First-principles data

## Zn$_4$B$_6$O$_{12}$S (space group I$\bar{4}$3m)
r²SCAN results
principal EFG component V$_{zz}$ at the Zn site: -2.64 ×10²¹ V/m²
η of the EFG at Zn: 0.00
magnitude of e²qQ/h at the Zn site: 7.78 MHz
highest nuclear quadrupole resonance frequency of zinc: 2.33 MHz
principal EFG component V$_{zz}$ at the B site: -0.14 ×10²¹ V/m²
η of the EFG at B: 0.00

## CaMgSi (calcium magnesium silicide) (space group P$\bar{6}$2m)
r²SCAN results
principal EFG component V$_{zz}$ at the Ca site: 2.39 ×10²¹ V/m²
η of the EFG at Ca: 0.30
magnitude of e²qQ/h at the Ca site: 2.36 MHz
highest nuclear quadrupole resonance frequency of calcium: 0.501 MHz
principal EFG component V$_{zz}$ at the Mg site: 0.78 ×10²¹ V/m²
η of the EFG at Mg: 0.77

## double perovskite FeCa$_2$SbO$_6$
r²SCAN+U results
principal EFG component V$_{zz}$ at the Ca site: -2.40 ×10²¹ V/m²
η of the EFG at Ca: 0.17
magnitude of e²qQ/h at the Ca site: 2.37 MHz
highest nuclear quadrupole resonance frequency of calcium: 0.505 MHz
principal EFG component V$_{zz}$ at the Fe site: -0.70 ×10²¹ V/m²
η of the EFG at Fe: 0.21

## V10Mn (space group C2/m)
r²SCAN results
principal EFG component V$_{zz}$ at the Mn site: -0.70 ×10²¹ V/m²
η of the EFG at Mn: 0.62
magnitude of e²qQ/h at the Mn site: 5.61 MHz
highest nuclear quadrupole resonance frequency of manganese: 1.58 MHz